DFT results

Q: What does PBEsol+DMFT give for tetragonal TiMn2Fe5 [I4/mmm, #139]?
A: The Sommerfeld parameter γ is 64.680 mJ/(mol K²).

Task: estimate the r2SCAN result for triclinic Cu7Au4Ge [P-1, #2].
Answer: convex hull distance ΔE_hull 91 meV per atom, atomization energy per atom 3.69 eV/atom, N(E_F) 0.31 per eV per atom, band-structure Sommerfeld coefficient γ_band 8.6 mJ/(mol K²), calculated density 12.51 g/cm³ and SOC-corrected formation energy 0.042 eV/atom

Task: estimate the r2SCAN+rVV10, harmonic, at constant volume result for orthorhombic Rb2Co3Ga13 [Pmma, #51].
Answer: isochoric heat capacity at 298 K from r2SCAN harmonic lattice dynamics 427 J/(mol K)

Q: What does r2SCAN give for tetragonal Y2CoAl [P4/mmm, #123]?
A: The convex hull distance ΔE_hull is 3 meV per atom, the atomization energy per atom is 4.45 eV/atom, the N(E_F) is 0.38 per eV per atom, the band-structure Sommerfeld coefficient γ_band is 3.60 mJ/(mol K²) and the calculated density is 5.03 g/cm³.

Q: What does r2SCAN give for orthorhombic Mg3RhPd [Cmcm, #63]?
A: The convex hull distance ΔE_hull is 7 meV per atom, the atomization energy per atom is 3.48 eV/atom, the N(E_F) is 0.26 per eV per atom, the band-structure Sommerfeld coefficient γ_band is 3.00 mJ/(mol K²) and the calculated density is 5.71 g/cm³.

Q: What does r2SCAN give for melt-quenched amorphous Al15Cu35Ni10Zr40 (remark: a learned potential made the glass)?
A: The vibrational entropy at 300 K is 4.15 k_B per atom and the ZPVE is 30.8 meV per atom.

Q: What does r2SCAN give for hexagonal TiZnIn [P63/mmc, #194]?
A: The convex hull distance ΔE_hull is 99 meV per atom, the atomization energy per atom is 3.03 eV/atom, the N(E_F) is 0.26 per eV per atom, the band-structure Sommerfeld coefficient γ_band is 1.86 mJ/(mol K²) and the calculated density is 7.15 g/cm³.

Task: estimate the PBEsol+DMFT result for monoclinic BaCaNi [P21/m, #11] (+2% uniaxial deformation along [100], cell otherwise fixed).
Answer: Sommerfeld parameter γ 4.110 mJ/(mol K²)

Q: What does r2SCAN give for melilite-type Ba2MgGe2O7?
A: The heat capacity C_v at 50 K is 53 J/(mol K), the heat capacity C_v at 100 K is 115 J/(mol K), the heat capacity C_v at 200 K is 190 J/(mol K), the heat capacity C_v at 298 K is 230 J/(mol K), the heat capacity C_v at 600 K is 276 J/(mol K) and the heat capacity C_v at 1000 K is 290 J/(mol K).

Task: estimate the r2SCAN result for HfZrMnCo [P4mm].
Answer: convex hull distance ΔE_hull 94 meV per atom, atomization energy per atom 5.18 eV/atom, N(E_F) 0.73 per eV per atom, band-structure Sommerfeld coefficient γ_band 6.88 mJ/(mol K²), calculated density 9.28 g/cm³ and SOC-corrected formation energy -0.182 eV/atom

Q: What does PBEsol+DMFT give for tetragonal ZrVGe [I4/mmm, #139]?
A: The Sommerfeld parameter γ is 5.100 mJ/(mol K²).

Q: What does r2SCAN+rVV10 give for rocksalt KCl?
A: The entropy of lattice vibrations at 50 K is 10.2 J/(mol K), the entropy of lattice vibrations at 100 K is 31.0 J/(mol K), the entropy of lattice vibrations at 200 K is 61.0 J/(mol K), the entropy of lattice vibrations at 298 K is 79.8 J/(mol K), the entropy of lattice vibrations at 600 K is 114.2 J/(mol K) and the entropy of lattice vibrations at 1000 K is 139.6 J/(mol K).
Experimentally, KCl (Fm-3m) has a standard entropy of 83 J/(mol K) (298 K).